{"compound": "Rb₈ThMo₆O₂₄", "space_group": "C2/c", "measured": "Rb8ThMo6O24 (monoclinic): density = 4.41 g/cm³ (single crystal)", "method": "r2SCAN", "energy above hull [meV/atom]": 0.0, "cohesive energy [eV/atom]": 5.34, "density [g/cm³]": 4.39, "formation energy with spin-orbit coupling [eV/atom]": -2.418}
{"compound": "Rb₄Zn₉Sb₁₄", "space_group": "P23", "method": "HSE06", "formation energy [eV/atom]": -0.23}
{"compound": "TlInGa2Br8", "space_group": "I-4m2", "method": "r2SCAN+rVV10", "nearest neighbours (Ga–Br) [Å]": 2.34, "nearest neighbours (In–Br) [Å]": 3.29, "nearest neighbours (Tl–Br) [Å]": 3.30}
{"compound": "a-Ge₃₈As₃₂S₃₀ (at.%)", "method": "r2SCAN+rVV10", "remark": "a learned potential made the glass; this method failed its lab check; its conductivities tend to be low", "Allen-Feldman thermal conductivity (100 K) [W/(m K)]": 0.202, "Allen-Feldman thermal conductivity (150 K) [W/(m K)]": 0.221, "Allen-Feldman thermal conductivity (200 K) [W/(m K)]": 0.229, "Allen-Feldman thermal conductivity (250 K) [W/(m K)]": 0.234, "Allen-Feldman thermal conductivity (400 K) [W/(m K)]": 0.239, "Allen-Feldman thermal conductivity (500 K) [W/(m K)]": 0.240}
{"compound": "CuMnSnS₄", "space_group": "Imma", "system": "calculated at 300 K", "method": "r2SCAN", "remark": "metallic, and in good metals electrons carry most of the heat; the lattice part leaves out scattering by electrons, so may be too high", "lattice thermal conductivity [W/(m K)]": 5.4, "isotopically pure lattice thermal conductivity [W/(m K)]": 5.4, "lattice thermal conductivity in 100 nm grains [W/(m K)]": 2.8, "lattice thermal diffusivity [mm²/s]": 2.7, "isochoric heat capacity [MJ/(m³ K)]": 1.97, "heat capacity weighted anharmonic linewidth percent of frequency": 2.7}
{"compound": "ordered Ga₀.₇₅Al₀.₂₅N", "space_group": "P4̄3m", "method": "r2SCAN", "electron Frohlich coupling": 0.508, "electron polaron binding [meV]": 48, "electron polaron mass [m_e]": 0.25, "hole Frohlich coupling": 1.20, "hole polaron binding [meV]": 115, "hole polaron mass [m_e]": 1.6}
{"compound": "Li2LaNpO2Se2", "space_group": "P4mm", "method": "HSE06", "calculated band gap [eV]": 2.26}
{"compound": "rhombohedral Bi2Te3", "space_group": "R-3m", "system": "at 300 K", "method": "r2SCAN+rVV10", "median speed (heat carriers along the best direction) [km/s]": 0.99, "median lifetime (heat carriers along the best direction) [ps]": 18}
{"compound": "CaRuN₃", "space_group": "Cmcm", "method": "HSE06", "remark": "doubtful: it includes the strain energy of another functional's geometry", "formation energy [eV/atom]": -0.08}
{"compound": "ordered SrSn₀.₅Ge₀.₅", "space_group": "P2₁/m", "method": "r2SCAN", "mean Bader charge (Sr) [e]": 1.32, "mean Bader charge (Sn) [e]": -1.21, "mean Bader charge (Ge) [e]": -1.44}
{"compound": "GaₓIn₁₋ₓTaO₄ (x = 0.9)", "space_group": "P2/c", "system": "configurationally random alloy", "method": "HSE06", "calculated band gap [eV]": 5.20}
{"compound": "Ba₂Sr₂Cu₃CoO₁₂", "space_group": "Pm", "method": "HSE06", "calculated band gap [eV]": 0.00}